First-principles data

r2SCAN+rVV10 run on AlSbSi2As8Te6 (R3) finished: unit cell volume (hexagonal axes) = 1619 Å³, number of atoms in the cell = 54
DFT-PBE run on PbSnO3 (P4mm) finished: volume of the conventional unit cell (5 atoms) = 71.42 Å³
DFT (r2SCAN) run on ZrCo3Ge3 (Pnma, No. 62) finished: volume of the unit cell (28 atoms) = 390.9 Å³
hybrid DFT (HSE06) run on Zn3V2O8 (R-3m, No. 166) finished: unit-cell volume (hexagonal axes, 39 atoms) = 434.5 Å³